{"compound": "orthorhombic FeLaO3", "method": "r2SCAN0", "volume of the conventional unit cell [Å³]": 239.8, "number of atoms in the cell": 20}
{"compound": "Li2ZnGe", "space_group": "F-43m", "method": "r2SCAN meta-GGA", "volume of the conventional unit cell (16 atoms) [Å³]": 226.9, "volume per atom [Å³]": 14.18}
{"compound": "beta-cristobalite-type GeO2", "space_group": "I-42d", "method": "MACE-MPA-0 (machine-learned potential)", "volume of the conventional unit cell [Å³]": 205.2, "number of atoms in the cell": 12}
{"compound": "MoVC2 (molybdenum vanadium carbide)", "space_group": "P-3m1", "method": "PET-OMat-S (machine-learned potential)", "volume of the conventional unit cell [Å³]": 39.72, "number of atoms in the cell": 4}
{"compound": "Hf-Au-Ga compound HfAu6Ga", "space_group": "P4/mmm", "method": "r2SCAN meta-GGA", "volume of the conventional unit cell (8 atoms) [Å³]": 143.1}
{"compound": "Ga2In4AsP5", "space_group": "Cm", "method": "r2SCAN meta-GGA", "volume of the conventional unit cell (24 atoms) [Å³]": 581.0}
{"compound": "La-Sc-Pt-Zn compound LaScPt2Zn", "space_group": "I-4m2", "method": "DFT (PBEsol)", "volume of the conventional unit cell (Z = 2) [Å³]": 202.6}
{"compound": "V-Mo-Ni compound V5MoNi2", "space_group": "P-4m2", "method": "r2SCAN meta-GGA", "volume of the conventional unit cell (8 atoms) [Å³]": 102.4, "volume per atom [Å³]": 12.80}
{"compound": "BeZnTe2 (beryllium zinc telluride)", "space_group": "I-42d", "method": "r2SCAN meta-GGA", "volume of the conventional unit cell [Å³]": 406.8, "number of formula units Z": 4}
{"compound": "α-GaO(OH)", "space_group": "Pnma", "method": "HSE06 hybrid DFT", "volume of the conventional unit cell [Å³]": 131.5, "number of formula units Z": 4}
{"compound": "NbSi7C3Ge5", "space_group": "R3m", "method": "DFT (PBEsol)", "volume of the conventional unit cell (hexagonal axes, Z = 3) [Å³]": 818.0}
{"compound": "Ta2O3 (tantalum oxide)", "space_group": "R-3", "method": "r2SCAN+rVV10", "volume of the conventional unit cell (hexagonal axes, Z = 12) [Å³]": 808.8}
{"compound": "Hf-Ni compound Hf3Ni7", "space_group": "P-1", "method": "r2SCAN meta-GGA", "volume of the conventional unit cell (Z = 2) [Å³]": 264.6, "volume per atom [Å³]": 13.23}
{"compound": "iron pyrite (FeS2)", "method": "PET-OMATPES (a learned potential that was trained on r2SCAN), at its own relaxed structure and not DFT's", "volume of the conventional unit cell [Å³]": 157.7, "number of atoms in the cell": 12, "volume per atom [Å³]": 13.14}
{"compound": "U-Pd-Sn compound UPdSn", "space_group": "P6/mmm", "method": "HSE06 hybrid DFT", "volume of the conventional unit cell (6 atoms) [Å³]": 121.2}
{"compound": "TaSiO4", "space_group": "Pnma", "method": "r2SCAN meta-GGA", "volume of the conventional unit cell (48 atoms) [Å³]": 551.5, "volume per atom [Å³]": 11.49}
{"compound": "Cs2LiTlF6 (cesium lithium thallium fluoride)", "space_group": "P-3m1", "method": "r2SCAN meta-GGA", "volume of the conventional unit cell (Z = 1) [Å³]": 190.2, "volume per atom [Å³]": 19.02}
{"compound": "Fe-Co-Ni compound Fe5Co2Ni", "space_group": "I4/mmm", "method": "DFT (PBEsol)", "volume of the conventional unit cell [Å³]": 176.5, "number of atoms in the cell": 16}
{"compound": "Sb2S3", "space_group": "P21/c", "method": "rVV10", "volume of the conventional unit cell (Z = 4) [Å³]": 531.8, "volume per atom [Å³]": 26.59}
{"compound": "Co2GaGe (cobalt gallium germanide)", "space_group": "Fm-3m", "method": "WC", "volume of the conventional unit cell (Z = 4) [Å³]": 189.5, "volume per atom [Å³]": 11.85}
{"compound": "Ir-Ni-Ag compound Ir2NiAg3", "space_group": "C2/m", "method": "HSE06 hybrid DFT", "volume of the conventional unit cell (Z = 2) [Å³]": 179.7}
{"compound": "rutile-type ZrO2", "space_group": "P42/mnm", "method": "DFT (PBEsol)", "volume of the conventional unit cell (6 atoms) [Å³]": 76.40}
{"compound": "monoclinic TaBiBa2O6", "method": "DFT (PBEsol)", "volume of the conventional unit cell [Å³]": 310.4, "number of atoms in the cell": 20, "volume per atom [Å³]": 15.52}
{"compound": "Sc-Nb compound ScNb3", "space_group": "P2/m", "method": "DFT (PBEsol)", "volume of the conventional unit cell (4 atoms) [Å³]": 73.37}
{"compound": "HfTiPt2Cu2In2", "space_group": "I-4", "method": "MACE-MPA-0 (machine-learned potential)", "volume of the conventional unit cell [Å³]": 560.7, "number of atoms in the cell": 32, "volume per atom [Å³]": 17.52}
{"compound": "Y-Zr-Co-In compound YZr3Co8In4", "space_group": "Pm-3m", "method": "r2SCAN meta-GGA", "volume of the conventional unit cell (Z = 1) [Å³]": 256.0}
{"compound": "C12H10CuIN6", "space_group": "P-1", "method": "r2SCAN+rVV10", "volume of the conventional unit cell [Å³]": 627.6, "number of formula units Z": 2}
{"compound": "WS3 (tungsten sulfide)", "space_group": "Cmce", "method": "DFT (PBE)", "volume of the conventional unit cell (32 atoms) [Å³]": 918.3}
{"compound": "ZnH12TeO9", "space_group": "R3", "method": "HSE06 hybrid DFT", "volume of the conventional unit cell (hexagonal axes, 69 atoms) [Å³]": 628.6}
{"compound": "PbZnS2 (lead zinc sulfide)", "space_group": "R-3m", "method": "DFT-LDA", "volume of the conventional unit cell (hexagonal axes, Z = 6) [Å³]": 563.1, "volume per atom [Å³]": 23.46}
{"compound": "Ti-Nb-Ru compound TiNb4Ru5", "space_group": "P4/mmm", "method": "DFT (PBEsol)", "volume of the conventional unit cell [Å³]": 151.6, "number of atoms in the cell": 10}
{"compound": "BaSrRu2O6 (barium strontium ruthenium oxide)", "space_group": "I4/mmm", "method": "r2SCAN meta-GGA", "volume of the conventional unit cell (40 atoms) [Å³]": 502.0}